C21H40N8O11 (space group #1) was studied in r2SCAN+rVV10, where its energy above the ground-state hull equals 109 meV per atom, its crystal binding energy relative to isolated atoms equals 4.52 eV/atom and its density equals 1.45 g/cm3.

Within r²SCAN, K2LiTaO4 (space group #82) is found to have an unsigned quadrupole coupling constant (QCC) of Ta of 693 MHz, a highest zero-field quadrupole resonance frequency of the Ta nuclei of 149 MHz, a main component V_zz of the EFG tensor at O of 1.19 ×10²¹ V/m², an asymmetry parameter of the electric field gradient at O of 0.22, an unsigned quadrupole coupling constant (QCC) of O of 0.739 MHz and a highest zero-field quadrupole resonance frequency of the O nuclei of 0.220 MHz.

C5H5Br3GaN (space group P21/c) was studied in r2SCAN+rVV10, where its mean N Bader volume equals 13.1 Å3, its mean H Bader volume equals 6.3 Å3, its mean Ga Bader volume equals 11.8 Å3, its mean C Bader volume equals 11.2 Å3 and its mean Br Bader volume equals 40.7 Å3.

Li2Tl2NiF6 (space group R-3m) was studied in r2SCAN+U, where its energy separation to the next valence band of the same spin equals 0.01 eV.